Simulation summary

theta-tantalum mononitride (TaN) [P-6m2, no. 187]
functional: r²SCAN, quasi-harmonic to first order, at constant pressure, with the electrons' part, if any
heat capacity at constant pressure at 300 K by r2SCAN: 37.4 J/(mol K)
observed: TaN (phase not stated): heat capacity = 42.1 J/(mol K) (298 K)

tetragonal HfNbO4 [I41md, no. 109]
functional: r²SCAN, quasi-harmonic to first order, at constant pressure, with the electrons' part, if any
heat capacity at constant pressure at 300 K by r2SCAN: 120.6 J/(mol K)

trigonal Mg3Ta6O11 [P-3m1, no. 164]
functional: r²SCAN, quasi-harmonic to first order, at constant pressure, with the electrons' part, if any
heat capacity at constant pressure at 300 K by r2SCAN: 388 J/(mol K)

Cr2GaC [P63/mmc]
functional: r²SCAN, quasi-harmonic to first order, at constant pressure, with the electrons' part, if any
heat capacity at constant pressure at 300 K by r2SCAN: 82.4 J/(mol K)

antiperovskite La3AlN [Pm-3m, no. 221]
functional: r²SCAN, quasi-harmonic to first order, at constant pressure, with the electrons' part, if any
heat capacity at constant pressure at 300 K by r2SCAN: 120.5 J/(mol K)

tetragonal Sc2WO6 [P42/mnm, no. 136]
functional: r²SCAN, quasi-harmonic to first order, at constant pressure, with the electrons' part, if any
heat capacity at constant pressure at 300 K by r2SCAN: 170.1 J/(mol K)

MgRh2P [Cmcm]
functional: r²SCAN, quasi-harmonic to first order, at constant pressure, with the electrons' part, if any
heat capacity at constant pressure at 300 K by r2SCAN: 94.0 J/(mol K)

rhombohedral Ca2Pt3O8 [R-3m, no. 166]
functional: r²SCAN, quasi-harmonic to first order, at constant pressure, with the electrons' part, if any
heat capacity at constant pressure at 300 K by r2SCAN: 242 J/(mol K)